## La3YSc4Sb4 [I4mm]
GGA-PBEsol results
longitudinal speed of sound in a polycrystal: 4.410 km/s
transverse speed of sound in a polycrystal: 2.439 km/s
elastic Debye temperature: 270.0 K

## ZnMnIrO₆ [P-31c]
r2SCAN+U results
magnetic moment: 0.00 μB per atom

## film of trigonal GeO₂ (10-11) on orthorhombic Si₂CN₄ (100)
r2SCAN+rVV10 results
shortest distance across: 1.60 Å

## Ba₅SeS₄ [Immm], at 300 kelvin
r2SCAN+rVV10 results
lattice thermal conductivity within one 100 nm grain (a): 3.1 W/(m K)
lattice thermal conductivity within one 100 nm grain (b): 3.0 W/(m K)
lattice thermal conductivity within one 100 nm grain (c): 2.3 W/(m K)

## film of rutile IrO₂ (100) on fcc Ni (110)
r2SCAN+rVV10 results
work of separation: 3.01 J/m²
shortest distance across: 1.82 Å
contact potential: 1.71 eV

## SnPtTe₄ [P-1]
rev-vdW-DF2 results
density of states within about 0.4 eV of the Fermi level: 0.337 states/eV per atom

## CaMg₃Ga₄ [P4/mmm]
r²SCAN results
unscreened plasma energy of free electrons: 6.58 eV
least unscreened plasma energy over polarisations: 6.12 eV
lowest plasmon: 12.89 eV
plasmonic quality −ε1/ε2 at 633 nm: 2.5
sunlight absorbed by an opaque piece: 17 %
daylight through a 10 nm film: 31 %

## WMoS₄ [P-3m1], (0001) surface, outermost layer S, subsurface W, S, S and Mo, from the bulk band edges
HSE06 results
surface electron affinity: 4.20 eV

## arsenopyrite-type RuSbTe, missing Ru atom
r2SCAN with HSE06 band edges results
remark: further charges may be stable
unpaired electrons (charge +1): 1
unpaired electrons (charge -1): 1

## CsGdS2 [R-3m], (10-14) surface, ending in S over CsGd, from the bulk band edges
r2SCAN+rVV10 results
surface electron affinity: 2.19 eV

## Y2Hf2O5Se2 [I4/mmm]
r²SCAN results
shear modulus: 56.8 GPa
Young's modulus: 148 GPa
Poisson ratio: 0.30
density: 6.77 g/cm³
hydrostatic bulk modulus: 122 GPa
universal anisotropy index: 0.73

## YNi2Al [P4/mmm], on the lattice of ScNi2Al
r²SCAN results
density of states within about 0.2 eV of the Fermi level: 0.542 states/eV per atom
mean Fermi velocity: 5.179 10⁵ m/s
Drude plasma energy (mean over directions): 6.022 eV
Drude plasma energy (in the basal plane): 5.856 eV
Drude plasma energy (along c): 6.342 eV
resistivity times mean free path, ρλ (mean over directions): 8.354 10⁻¹⁶ Ω m²